DFT results

r2SCAN with HSE06 band edges run on wurtzite-stannite copper zinc silicon selenide, Al dopant on a Si site, at the allowed chemical potentials that minimize its formation energy finished: defect formation energy at mid-gap = 0.03 eV
r²SCAN run on In4Ga5Sn (P4/nmm) finished: smallest gallium–gallium separation d_min = 2.49 angstrom, NN In–Ga separation = 2.88 angstrom, NN Ga–Sn separation = 3.34 angstrom
r²SCAN run on U3Fe2Si7 (Cmmm) finished: C44 = 91.8 GPa, C55 = 87.8 GPa, C66 = 64.1 GPa
r2SCAN with HSE06 band edges run on Aurivillius-phase strontium bismuth tantalate (Cmc2₁, No. 36), vanadium dopant on a Ta site, at the allowed chemical potentials that minimize its formation energy (remark: further charges may be stable) finished: formation energy in the -1 charge state with the Fermi level at the valence band maximum = 3.38 eV, formation energy in the -2 charge state with the Fermi level at the valence band maximum = 6.57 eV
r2SCAN+SOC run on BaLuIn₂ (P4/mmm, No. 123) finished: electronic DOS in a window of about ±0.2 eV centered on the Fermi energy = 0.654 states/eV per atom, average vF = 5.016 10⁵ m/s
r2SCAN + SOC run on BaAgBiTe₃ (P2₁/m, No. 11), holes (remark: The undoped crystal's own electrons and holes change the coefficient by 10 μV/K or more up to 10¹⁸ per cm³ at 300 K, up to 10¹⁹ at 600 K and up to 10²⁰ at 900 K, and the second set's often at heavier doping and lower temperature too. Those values, of which some even have their sign reversed, hang on the gap, and on giving electrons and holes the same relaxation time. r2SCAN usually makes a gap too narrow. HSE06 gives these bands a gap of 0.54 eV) finished: thermopower at 300 K for a doping level of 1e+18 cm⁻³ = 518 μV/K, thermopower at 300 K for a doping level of 1e+19 cm⁻³ = 371 μV/K, thermopower at 300 K for a doping level of 1e+20 cm⁻³ = 177 μV/K
r²SCAN run on YBi2OsO7 (Amm2) finished: average volume per atom = 13.8 Å^3/atom
HSE06 run on LiAlAs₂O₇ (C2, No. 5) finished: calculated energy gap = 5.58 eV
r²SCAN run on Gd₃MnAlS₇ (P6₃, No. 173), 600 K finished: phonon thermal conductivity along the a axis = 0.87 W/(m K), lattice thermal conductivity κl in the b direction = 0.87 W/(m K), LTC along the c-axis = 1.2 W/(m K)
GGA-PBEsol run on ordered Ga₀.₆Al₀.₄P₀.₈As₀.₂ (R3m, No. 160) finished: polycrystalline shear wave velocity = 3.603 km s⁻¹, θD from the mean sound velocity = 433.8 K
r2SCAN+rVV10 run on C₁₀H₁₀F₆N₂PPd (P1̄, No. 2) finished: ΔE_hull = 195 meV atom⁻¹, cohesive energy per atom = 4.82 eV per atom, density = 2.30 g/cc
r2SCAN+U+rVV10 run on CsFeH3CP2O10 (P21/c) finished: avg. spin mag. moment per Fe (own + induced) = 5 Bohr magnetons
r2SCAN+rVV10 run on P42/mmc PtS(110) on Fd-3m ZnGa2O4(111) finished: ideal work of separation (W_sep) = 1.71 J/m^2, minimum interfacial distance = 2.06 angstrom, interface dipole potential step ΔV = 1.51 eV
r²SCAN run on Ca2(BO3)Cl (P21/c) finished: rms atomic displacement of calcium per Cartesian direction at 0 K = 0.048 angstrom, rms atomic displacement of boron per Cartesian direction at 0 K = 0.054 angstrom, rms atomic displacement of oxygen per Cartesian direction at 0 K = 0.059 angstrom, rms atomic displacement of chlorine per Cartesian direction at 0 K = 0.058 angstrom
r²SCAN run on Zr4InN2 (Cmcm) finished: modulus of rigidity (G) = 92 GPa, Young's modulus = 232 GPa
SevenNet-0 (machine-learned potential) run on Sc4As2Se3 (C2/m) finished: minimum optical phonon frequency ω_min at the Γ point (imaginary modes negative) = 76.41 cm^-1
r2SCAN+rVV10 run on Pd₂ZrTe₃ (P2₁/m, No. 11) finished: average volume per atom = 25.7 Å^3/atom
r²SCAN run on Nb4Fe7Ge (P-3m1) finished: average volume per atom = 13.8 Å^3/atom
GGA-PBEsol run on ordered Ga₀.₂Sc₀.₆In₀.₂N (Imm2, No. 44) (remark: doubtful) finished: me* = 0.44 m_0
r²SCAN run on TaMnCo₄ (F4̄3m, No. 216) finished: Js = 1.47 T, spin polarisation at the Fermi level = -38 %
r²SCAN run on Y2Fe2C3 (C2/m) finished: Y 4d projected DOS at the Fermi level (states/eV per Y atom) = 0.40, Fe 3d projected DOS at the Fermi level (states/eV per Fe atom) = 0.63, C 2p projected DOS at the Fermi level (states/eV per C atom) = 0.18
r²SCAN run on AgPbSb (F4̄3m, No. 216) finished: incompressibility = 59 GPa
r²SCAN run on Sr5NpN5 (C2) finished: ΔE_hull = 40 meV atom⁻¹, cohesive energy per atom = 4.40 eV per atom, density = 5.81 g/cc, E_form (SOC) = -1.027 eV per atom
r2SCAN+rVV10 run on Ni₃CoSe₈ (C2/m, No. 12) finished: cobalt electric field gradient (Vzz) = 2.21 ×10²¹ V/m², EFG asymmetry (Co) = 0.00, abs(CQ) for Co = 22.4 MHz, highest Co NQR frequency = 4.80 MHz
r²SCAN run on magnesium nitride (P6₃/mmc, No. 194), NSP calculation finished: formation energy per atom = -0.85 eV per atom; vs experiment: Mg3N2 (cubic, Ia-3): formation enthalpy -0.956 eV/atom
optB86b-vdW run on ScP5 (P21/m) finished: average volume per atom = 18.4 Å^3/atom
r²SCAN run on ZrMo3B2C2 (Amm2) finished: modulus of rigidity (G) = 185 GPa, Young's modulus = 458 GPa, Poisson ratio (ν) = 0.24, density = 8.02 g/cc, bulk modulus under hydrostatic loading = 290 GPa, AU = 0.16
r²SCAN run on Ni₅Cu₂Zn₂ (C2/m, No. 12) finished: C46 = 0.0 GPa
r2SCAN+rVV10 with HSE06 band edges run on La₄O₄Se₃(110) covered by Si₃Ge(112) [diamond structure (110)] finished: valence-band edge of Si₃Ge above that of La₄O₄Se₃ = 1.48 eV, conduction-band edge of Si₃Ge above that of La₄O₄Se₃ = 0.0801 eV
r2SCAN+rVV10 run on Nb₂Te₃ (C2/m, No. 12), Nb and Te on each other's sites, charge: 0 finished: defect formation energy E_form of a closely spaced antisite pair = 4.88 eV
r²SCAN run on aluminum arsenide, Te–vacancy complex (Te_As–v_As) (remark: Te_As–v_As can rearrange into a lower defect) finished: pairing energy for (Te_As-v_As)²⁺ from Te_As⁺ + v_As⁺ (isolated defects minus complex) = -0.12 eV, pairing energy for (Te_As-v_As)⁰ from Te_As⁺ + v_As⁻ (isolated defects minus complex) = 0.68 eV
LDA run on Si₄CGe₃ (Amm2, No. 38) finished: electronic DOS in a window of about ±0.2 eV centered on the Fermi energy = 0.091 states/eV per atom